Within r2SCAN, TaWMo4CuIr (space group Pmm2) (+1% biaxial strain in the (010) plane) is found to have an energy relative to the unstrained cell of 5.041 meV/atom and a mean in-plane stress, positive in tension of 5.228 GPa.
Within PET-OMat-S (machine-learned potential), InMgSb (space group R3m) (-3.6% (0001) biaxial strain, out-of-plane dimension fixed) (remark: doubtful: it relaxed to a cell whose proportions differ from the given one's by over 8%) is found to have an energy relative to the unstrained cell of 17.93 meV/atom and a mean in-plane stress, positive in tension of -3.087 GPa.
Within SevenNet-0 (machine-learned potential), HfSc<sub>3</sub>Ta<sub>4</sub>Ga<sub>4</sub> (space group I4mm) (-3% axial strain in the [100] direction) is found to have an energy relative to the unstrained cell of -0.973 meV/atom and a uniaxial stress, positive in tension of -0.150 GPa.
ZnSiN<sub>2</sub> (space group R-3m) (+1% axial strain along [11-20] at fixed cross-section) was studied in LDA, where its energy relative to the unstrained cell equals 1.491 meV/atom and its uniaxial stress, positive in tension equals 5.612 GPa.
GaIn<sub>5</sub>As<sub>3</sub>Sb<sub>3</sub> (space group Pmm2) (+3.6% axial strain along [100] at fixed cross-section) was studied in r2SCAN, where its energy relative to the unstrained cell equals 10.70 meV/atom and its uniaxial stress, positive in tension equals 2.955 GPa.
CaV<sub>2</sub>O<sub>6</sub> (space group C2/m) (-4.5% (001) biaxial strain, out-of-plane dimension fixed) was studied in PBEsol (remark: doubtful: two programs disagree under PBEsol), where its energy relative to the unstrained cell equals 16.95 meV/atom and its mean in-plane stress, positive in tension equals -4.280 GPa.
monoclinic HfO2 (space group P21/c) (+3.38% shear strain between [001] and [010]) was studied in r2SCAN, where its energy relative to the unstrained cell equals 4.144 meV/atom and its shear stress equals 3.386 GPa.
B<sub>2</sub>PAs (space group P-4m2) ((100)-plane biaxial strain: -1.5%) was studied in PBEsol, where its energy relative to the unstrained cell equals 7.176 meV/atom and its mean in-plane stress, positive in tension equals -6.268 GPa.
Within PBEsol, HTT La<sub>2</sub>NiO<sub>4</sub> (+3.6% shear deformation between [100] and [001]) (remark: not the ground state; doubtful) is found to have an energy relative to the unstrained cell of 3.375 meV/atom and a shear stress of 2.320 GPa.
Within PBEsol, Ba<sub>2</sub>La<sub>4</sub>SO<sub>7</sub> (space group R3m) ((0001)-plane biaxial strain: +1.5%) is found to have an energy relative to the unstrained cell of 4.306 meV/atom and a mean in-plane stress, positive in tension of 2.159 GPa.
InMn<sub>2</sub>Rh<sub>3</sub> (space group P4/mmm) (+1.6% axial strain in the [001] direction) was studied in PBEsol, where its energy relative to the unstrained cell equals 1.803 meV/atom and its uniaxial stress, positive in tension equals 2.290 GPa.
Cs<sub>2</sub>InF<sub>5</sub> (space group P4/mmm) ((001)-plane biaxial strain: +0.75%) was studied in PBEsol, where its energy relative to the unstrained cell equals 0.200 meV/atom and its mean in-plane stress, positive in tension equals 0.235 GPa.
Within PET-OMAD-S (machine-learned potential), Sn3Si6C (space group Imm2) (+1% biaxial strain in the (001) plane) is found to have an energy relative to the unstrained cell of 1.599 meV/atom and a mean in-plane stress, positive in tension of 1.172 GPa.
skippenite (Bi2Se2Te) (space group R-3m) (+0.75% biaxial strain in the (0001) plane) was studied in rVV10, where its energy relative to the unstrained cell equals 0.764 meV/atom and its mean in-plane stress, positive in tension equals 0.513 GPa.
Within PET-OMat-S (machine-learned potential), U<sub>2</sub>Rh<sub>2</sub>Sn (space group P4/mbm) ((001)-plane biaxial strain: +3%) is found to have an energy relative to the unstrained cell of 13.76 meV/atom and a mean in-plane stress, positive in tension of 3.732 GPa.
Ti<sub>3</sub>Te<sub>4</sub> (space group R-3) (+2% (0001) biaxial strain, out-of-plane dimension fixed) was studied in r2SCAN, where its energy relative to the unstrained cell equals 4.724 meV/atom and its mean in-plane stress, positive in tension equals 1.264 GPa.
Within PET-OMat-S (machine-learned potential), Ta3Nb2CrC6 (space group P3m1) (-3% uniaxial strain along [1-100]) is found to have an energy relative to the unstrained cell of 12.20 meV/atom and a uniaxial stress, positive in tension of -12.11 GPa.
Within PET-OMAD-S (machine-learned potential), Hf<sub>2</sub>VMo<sub>2</sub> (space group R-3m) (+1.2% axial strain in the [11-20] direction) is found to have an energy relative to the unstrained cell of 0.565 meV/atom and a uniaxial stress, positive in tension of 0.940 GPa.
Within PET-OMAD-S (machine-learned potential), CaSnO<sub>3</sub> (space group R-3) ((0001)-plane biaxial strain: +1%) is found to have an energy relative to the unstrained cell of 2.284 meV/atom and a mean in-plane stress, positive in tension of 2.742 GPa.
CaPb<sub>3</sub> (space group Pm-3m) ((001)-plane biaxial strain: -3%) was studied in r2SCAN, where its energy relative to the unstrained cell equals 8.570 meV/atom and its mean in-plane stress, positive in tension equals -1.594 GPa.
GaAlTeS (space group P3m1) (-2.4% (0001) biaxial strain, out-of-plane dimension fixed) was studied in r2SCAN+D3(BJ), where its energy relative to the unstrained cell equals 12.53 meV/atom and its mean in-plane stress, positive in tension equals -3.312 GPa.
Within PET-OMat-S (machine-learned potential), Co4Ni (space group Immm) (+1.6% biaxial strain in the (100) plane) is found to have an energy relative to the unstrained cell of 6.577 meV/atom and a mean in-plane stress, positive in tension of 5.975 GPa.
zinc-blende CdS (space group F-43m) (+1.5% uniaxial strain along [111]) was studied in r2SCAN, where its energy relative to the unstrained cell equals 1.092 meV/atom and its uniaxial stress, positive in tension equals 1.044 GPa.
Within LDA, Cd2Hg2ZnSe5 (space group R3m) (+2.4% biaxial strain in the (10-10) plane, other dimensions held) is found to have an energy relative to the unstrained cell of 12.57 meV/atom and a mean in-plane stress, positive in tension of 2.967 GPa.